DFT results

r2SCAN with the gap of HSE06, with independent particles run on Sn3Ge5Si2O20 (space group P2) finished: highest principal long-wave refractive index = 1.93, energy of the single oscillator that stands for its dispersion = 11.2 eV